Simulation summary

PtHfS4 [P2/m] | G0W0 with spin-orbit coupling | calculated band gap: 1.63 eV
YZrCu6 [Pmm2] | r2SCAN | calculated band gap: 0.00 eV
RbY7Te20 [P-1] | HSE06 | calculated band gap: 0.31 eV
Ir3Ga [P4/mmm] | PBEsol | calculated band gap: 0.00 eV
As2S1.875Se1.125 [P2_1/c], random substitutional alloy | HSE06 | calculated band gap: 2.37 eV
LaCu2P2 (100) surface [I4/mmm], film thickness 7.7 Å | HSE06 | calculated band gap: 0.00 eV
YPSe4 [P-1], at 0.5 GPa | HSEsol | calculated band gap: 2.02 eV
CdI2-type SiS2 [P-3m1], biaxially strained by +3% in the (0001) plane | BEEF-vdW | calculated band gap: 1.53 eV
CsAg3Te2 [C2/m] | G0W0 with spin-orbit coupling | calculated band gap: 1.14 eV
HgSiSbAs [I2_12_12_1], with the lattice vectors of CdSiSbAs | PBEsol | calculated band gap: 0.00 eV
Ta3AsP6O24 [R3] | HSE06 | calculated band gap: 3.97 eV
InAlP2S8 [P222] | HSE06 | calculated band gap: 3.61 eV
Co6NiPd [Pm] | HSE06 | calculated band gap: 0.00 eV
Cs2SnTe3O12 [R-3m] | HSE06 | calculated band gap: 2.62 eV
CsIn3F10 [Pmma] | HSE06 | calculated band gap: 6.07 eV
(NO)(PF6) [Cm] | HSE06+D3 | calculated band gap: 4.67 eV
rhombohedral LaGaO3 | HSE12s | calculated band gap: 5.89 eV [experiment: LaGaO3 (orthorhombic perovskite, Pnma): band gap = 4.4 eV]
Ba7GaBi2O2 [I4/mmm] | TASK | calculated band gap: 0.00 eV
BiMoSbO6 [C2] | HSE06 | calculated band gap: 3.33 eV
K4(O2)6Br [Im-3] | r2SCAN | calculated band gap: 0.62 eV
NaTl3Np3S8 [R-3m] | HSE06 | calculated band gap: 1.88 eV
LaInS3 [Pnma] | HSE06 | calculated band gap: 1.79 eV
AgMnPdO4 [Imma] | HSE06 | calculated band gap: 1.41 eV
ZrSc3Fe2Pd2 [I4mm] | OFR2 | calculated band gap: 0.00 eV
MnNbCl6 [C2/c] | r²SCAN+U+rVV10 | calculated band gap: 0.43 eV
ZnTe [P3m1] | HSE06 | calculated band gap: 2.18 eV [experiment: ZnTe (F-43m): band gap = 2.28 eV (298 K)]
Mg2HgZn2Se5 [I-4m2] | DD-RSH-CAM with spin-orbit coupling | calculated band gap: 2.43 eV
LaNb2Ru3 [P4/mmm], biaxially strained by +0.8% in the (100) plane | r²SCAN+SOC | calculated band gap: 0.00 eV
Nb4Mo3Rh [Pmmm] | r2SCAN | calculated band gap: 0.00 eV
BaPbSeBrF [P4/nmm] | optB86b-vdW | calculated band gap: 1.15 eV
ε-Bi2O3 [Pccn] | GW (G0W0 from r²SCAN) | calculated band gap: 3.28 eV [experiment: Bi2O3 (α, monoclinic, P21/c): band gap = 2.8 eV]
Sr3MoS6 [C2/m] | HSE06 | calculated band gap: 0.59 eV